First-principles data

[DFT (r2SCAN)] monoclinic MgPd3Sn2 (#12), 119Sn nuclear gamma resonance (NGR) spectrum: mean isomer shift against CaSnO3 or SnO2 = 1.82 mm/s
[r2SCAN+rVV10] trigonal Cs3CaCd2Br9 (#164): energy above hull = 13 meV/atom, cohesive energy = 3.11 eV/atom, density = 4.48 g/cm³
[r2SCAN+rVV10] Pb5S2I6 (C2/m): energy above hull = 0.0 meV/atom, cohesive energy = 3.06 eV/atom, density = 6.65 g/cm³, formation energy with spin-orbit coupling = -0.625 eV/atom [observed: density 6.743 g/cm³ (monoclinic, calculated from measured lattice parameters, X-ray diffraction)]
[r2SCAN+rVV10] monoclinic PuSnCl5 (#11): energy above hull = 76 meV/atom, cohesive energy = 3.84 eV/atom, density = 4.69 g/cm³, formation energy with spin-orbit coupling = -1.861 eV/atom
[DFT (r2SCAN)] cubic Y2O3 (Ia-3), Ca on Y's site next to Ca on Y's site: binding energy (positive if they attract) (Ca_Y(-1) + Ca_Y(-1) → Ca_Y–Ca_Y(-2)) = -0.37 eV
[DFT (r2SCAN)] tetragonal Sr2IrPd3As4 (#115): volume = 19.7 Å³ per atom
[DFT (r2SCAN)] tetragonal Zr2Cu2Au (#127): reflectance (450 nm) = 47 %, reflectance (550 nm) = 45 %, reflectance (633 nm) = 51 %, reflectance (650 nm) = 50 %
[DFT-PBEsol] Rb3PbLa4Ta5O21 (Pm): calculated band gap = 3.05 eV
[r2SCAN+rVV10] tetragonal Ba5Hg3O (#140): largest atomic moment = 0.41 μB, magnetisation = 0.00 T, size of the spin polarisation at Fermi level = 31 %, lead of parallel spins over the best other order = 68 meV per magnetic atom
[hybrid DFT (HSE06)] monoclinic Mg2SnS3O (#8), shear strain of +5.4% between the [001] and [010] directions: lowest optical phonon at the zone centre (negative if imaginary) = 84.43 cm⁻¹
[r2SCAN+rVV10] Pmc21 InGaN2(100) [wurtzite (11-20)] on C2/m Al2O3(100): work of separation = 0.81 J/m², shortest distance across = 2.03 Å, interface dipole = 0.22 eV
[DFT (r2SCAN)] LiLa5Si4ON10 (P1): elastic constant (C45) = -3.3 GPa, elastic constant (C46) = 7.1 GPa, elastic constant (C56) = 4.8 GPa
[DFT (r2SCAN)] tetragonal Cu2MnTiS4 (#121): energy above hull = 36 meV/atom, cohesive energy = 4.39 eV/atom, density = 3.86 g/cm³
[DFT (r2SCAN)] pyrochlore calcium pyrotantalate: bulk over shear modulus = 1.51, longitudinal sound speed = 6.89 km/s, transverse sound speed = 4.08 km/s, mean sound speed = 4.52 km/s, Debye temperature = 574 K, minimum lattice thermal conductivity = 1.5 W/(m K)
[DFT (r2SCAN)] Ag3PdF6 (Fmmm): largest spin moment within a sphere = 0.69 μB
[DFT (r2SCAN)] orthorhombic Co5Si (#65): absorption of a small sphere in water (400 to 700 nm) = 16 μm²/μm³, absorption of a small sphere in water (700 to 1350 nm) = 5.4 μm²/μm³
[r2SCAN+U] (VO)2P2O7 (Pbcn): net magnetic moment = 0.00 μB per atom
[HSE06+SOC] rock-salt NaF (Fm-3m), holes (remark: The holes are so heavy that they may hop rather than move in bands, which the calculation assumes): Seebeck coefficient at 600 K (doping 1e+18 per cm³) = 902 μV/K, Seebeck coefficient at 600 K (doping 1e+19 per cm³) = 704 μV/K, Seebeck coefficient at 600 K (doping 1e+20 per cm³) = 506 μV/K, Seebeck coefficient at 600 K (doping 1e+21 per cm³) = 313 μV/K
[r2SCAN+rVV10] CsSbO3 (R-3): lattice thermal conductivity along a at 300 K by the Boltzmann equation in r2SCAN = 4.79 W/(m K), lattice thermal conductivity along b at 300 K by the Boltzmann equation in r2SCAN = 4.79 W/(m K), lattice thermal conductivity along c at 300 K by the Boltzmann equation in r2SCAN = 1.27 W/(m K), free path beyond which half of the heat is carried at 300 K by the Boltzmann equation in r2SCAN = 9.5 nm, mean lattice thermal conductivity with one isotope of each element at 300 K by the Boltzmann equation in r2SCAN = 3.62 W/(m K), share of the heat-carrying phonons' scattering that is by four-phonon collisions at 300 K by the Boltzmann equation in r2SCAN = 7.1 %
[r2SCAN with the gap of HSE06, with independent particles] half-Heusler HfRhBi: film's extinction coefficient k at 365 nm = 2.67, film's refractive index n at 365 nm = 4.10
[r2SCAN shifted to the HSE06 gap+SOC] K5AgBi2 (R-3m): refractive index at long wavelengths = 2.85, electronic permittivity = 8.14, refractive index at 589 nm = 3.21, birefringence at long wavelengths = 0.640, birefringence at 589 nm = 0.491, onset of direct absorption at 1 per μm = 0.90 eV
[PET-OMAD-S (machine-learned potential)] orthorhombic VNiSi (#62), shear strain of +1.5% between the [001] and [100] directions: energy relative to the unstrained cell = 0.815 meV/atom, shear stress = 1.466 GPa
[DFT (r2SCAN)] trigonal Ba2Ag6In (#164): mean Bader charge (Ba) = 1.24 e, mean Bader charge (Ag) = -0.38 e, mean Bader charge (In) = -0.20 e
[r2SCAN+rVV10] rhombohedral KNpTe2 (#166): hole mass (in the ab plane) = 0.55 m_e, hole mass (along c) = 1.2 m_e
[r2SCAN+rVV10] monoclinic Tl3La2HoSe6 (#12): hole mass (normal to the ab plane) = 0.22 m_e, hole mass (along a) = 0.47 m_e, hole mass (along b) = 0.47 m_e
[DFT (r2SCAN)] Y2TiIr4Ga3 (P-4m2): absorption of a small sphere in water (400 to 700 nm) = 13 μm²/μm³, absorption of a small sphere in water (700 to 1350 nm) = 5.5 μm²/μm³
[DFT (r2SCAN)] hexagonal BaGeSi3O9 (#188): powder d = 0.36 pm/V, largest d with pump and harmonic polarised alike = 0.53 pm/V, Miller ratio = 0.063 pm/V
[DFT (r2SCAN)] trigonal CdAs2O6 (cadmium metaarsenate) (#162), at a temperature of 300 K: frequency below which heat is carried (50%) = 93 cm-1, frequency below which heat is carried (90%) = 368 cm-1
[r2SCAN+rVV10] aluminum(110)/MoSi2N4 monolayer: unrelaxed work of separation = 0.278 J/m², spacing = 3.464 Å, work function of the contact = 4.044 eV, change of vacuum level on adding the sheet = -0.316 eV
[PBEsol+DMFT] hexagonal Ni7Ge (#187), +1.2% (0001) biaxial strain: largest lasting moment of a d shell in the paramagnet = 0.315 μB, largest instantaneous moment of a d shell = 1.039 μB, mass enhancement of the quasiparticles = 1.991
[DFT (r2SCAN)] cubic Rb2PaWO6 (#225): volume = 14.7 Å³ per atom
[DFT (r2SCAN)] orthorhombic Mg14HfZn (#38): states at the Fermi level per eV per atom of its element (Hf 5d) = 1.68, states at the Fermi level per eV per atom of its element (Zn 3d) = 0.008